DFT results

| Compound | Symmetry | Theory | Remark | Result |
|---|---|---|---|---|
| Ag₂CoSn | Pmm2, orthorhombic | MACE-MPA-0 (machine-learned potential) | - | cell volume 136.2 Å³; number of formula units Z 2 |
| Sr₂Pt₂Al | Immm, orthorhombic | r2SCAN | - | cell volume (Z = 2) 238.9 Å³ |
| Sc8IrGa2 | C2/m | r2SCAN | - | cell volume (22 atoms) 464.0 Å³; volume per atom 21.09 Å³ |
| NiRhAl2 | P3m1 | HSE12+SOC | - | cell volume (4 atoms) 54.17 Å³ |
| HfW₄VN₆ | P3m1, trigonal | r2SCAN | not the ground state; doubtful | cell volume (12 atoms) 121.0 Å³; volume per atom 10.09 Å³ |
| Ti5Te4 | I4/m | MACE-MPA-0 (machine-learned potential) | - | cell volume (18 atoms) 391.6 Å³ |
| Mo3Al2C | P4132 | PBEsol | - | cell volume (Z = 4) 317.3 Å³ |
| Ti₃Si | Fm-3m, cubic | LDA | - | cell volume 232.3 Å³; number of formula units Z 4; volume per atom 14.52 Å³ |
| ZrTiO4 | C2/m | PBEsol | - | cell volume 307.8 Å³; number of atoms in the cell 24 |
| Mg₂YBiO₆ | R3, rhombohedral | PBEsol | - | cell volume (hexagonal axes, 30 atoms) 365.5 Å³ |
| K₂La₂V₃O₁₀ | I4/mmm, tetragonal | PBE+U | - | cell volume (Z = 2) 453.2 Å³ |
| LiSrCeS₃ | Pnma, orthorhombic | r2SCAN | - | cell volume 540.2 Å³; number of formula units Z 4 |